Simulation summary

[r2SCAN] Hf4ZrN5(110) (I4/m, #87), outermost layer a half layer of ZrN, subsurface HfN: azimuthally averaged tensile surface stress = 2.1 N/m
[r2SCAN and r2SCAN+rVV10] In2Te3 (Cc, #9): total (electronic + ionic) dielectric constant = 13.0 [observed: In2Te3 (α, F-43m): static permittivity 16]